{"formula": "GdCo2Ge2", "sg": "I4/mmm", "xc": "SOGGA", "remark": "not the ground state", "volume of the conventional unit cell [Å³]": 152.9, "number of formula units Z": 2, "volume per atom [Å³]": 15.29}
{"formula": "PtPdSi2", "sg": "Pmn21", "xc": "DFT (PBEsol)", "volume of the conventional unit cell (Z = 2) [Å³]": 118.2}
{"formula": "Y2BiNbO7", "sg": "Imma", "xc": "MACE-MPA-0 (machine-learned potential)", "volume of the conventional unit cell (44 atoms) [Å³]": 629.4}
{"formula": "Al1 O2 Rb1", "sg": "Fd3̄m, no. 227", "xc": "DFT (PBEsol)", "volume of the conventional unit cell [Å³]": 521.5, "number of formula units Z": 8, "volume per atom [Å³]": 16.30}
{"formula": "Ba2 O5 Sc2", "sg": "C2/m, no. 12", "xc": "DFT (PBEsol)", "volume of the conventional unit cell [Å³]": 290.7, "number of atoms in the cell": 18, "volume per atom [Å³]": 16.15}
{"formula": "PtMo2O8", "sg": "P2/c", "xc": "hybrid DFT (HSE06)", "volume of the conventional unit cell [Å³]": 291.3, "number of formula units Z": 2}
{"formula": "Mn1 Se2 Tl2", "sg": "C2/m, no. 12", "xc": "r²SCAN+rVV10", "volume of the conventional unit cell [Å³]": 560.4, "number of formula units Z": 4}
{"formula": "Al3 Os2", "sg": "I4/mmm, no. 139", "xc": "DFT (r2SCAN)", "volume of the conventional unit cell [Å³]": 136.6, "number of formula units Z": 2}
{"formula": "K3Cu(CN)4", "sg": "R3c", "xc": "r²SCAN+rVV10", "volume of the conventional unit cell (hexagonal axes, Z = 6) [Å³]": 1323}
{"formula": "Ga1 La1 O3", "sg": "Pm3̄m, no. 221", "xc": "SevenNet-l3i5 (machine-learned potential)", "volume of the conventional unit cell (5 atoms) [Å³]": 59.88, "volume per atom [Å³]": 11.98}
{"formula": "Li2NiO3", "sg": "C2/m", "xc": "DFT (PBE)", "volume of the conventional unit cell (24 atoms) [Å³]": 197.0}
{"formula": "Pd2 Pt1 Sc1", "sg": "P4/mmm, no. 123", "xc": "DFT (PBEsol)", "volume of the conventional unit cell [Å³]": 61.37, "number of atoms in the cell": 4, "volume per atom [Å³]": 15.34}
{"formula": "Li2SnF6", "sg": "P-31m", "xc": "DFT (PBE)", "volume of the conventional unit cell (Z = 1) [Å³]": 102.1}
{"formula": "W3MoTe6Se2", "sg": "P-6m2", "xc": "r²SCAN+rVV10", "volume of the conventional unit cell (12 atoms) [Å³]": 291.8}
{"formula": "AlGaMgS4", "sg": "R3m", "xc": "PBE+D3(BJ)", "volume of the conventional unit cell (hexagonal axes, 21 atoms) [Å³]": 417.3}
{"formula": "Cu1 Li2", "sg": "P6/mmm, no. 191", "xc": "DFT (r2SCAN)", "volume of the conventional unit cell [Å³]": 40.89, "number of atoms in the cell": 3}
{"formula": "ilmenite-type CuVO₃", "sg": "R3̄, no. 148", "xc": "DFT (r2SCAN)", "volume of the conventional unit cell (hexagonal axes, Z = 6) [Å³]": 295.8}
{"formula": "Mo8Pd", "sg": "I4/mmm", "xc": "hybrid DFT (HSE06)", "volume of the conventional unit cell (Z = 2) [Å³]": 278.0, "volume per atom [Å³]": 15.44}
{"formula": "Be35 O36 Re1", "sg": "Cm, no. 8", "xc": "DFT (r2SCAN)", "volume of the conventional unit cell (Z = 2) [Å³]": 1015, "volume per atom [Å³]": 7.050}
{"formula": "Hf1 Mo2 Pt2 Ti3", "sg": "I4mm, no. 107", "xc": "DFT (PBEsol)", "volume of the conventional unit cell [Å³]": 254.0, "number of formula units Z": 2}
{"formula": "Mg3Cu3S5Se", "sg": "P3m1", "xc": "DFT (PBEsol)", "volume of the conventional unit cell (Z = 1) [Å³]": 241.6}
{"formula": "Mn3 Ru1 Si1", "sg": "R3m, no. 160", "xc": "DFT (r2SCAN)", "volume of the conventional unit cell (hexagonal axes) [Å³]": 199.8, "number of atoms in the cell": 15}
{"formula": "Au1 Lu1 O2", "sg": "R3̄m, no. 166", "xc": "SevenNet-l3i5 (machine-learned potential)", "volume of the conventional unit cell (hexagonal axes, 12 atoms) [Å³]": 190.4}
{"formula": "Co1 Te2 Zn1", "sg": "P4̄m2, no. 115", "xc": "rVV10", "volume of the conventional unit cell (Z = 1) [Å³]": 104.5, "volume per atom [Å³]": 26.11}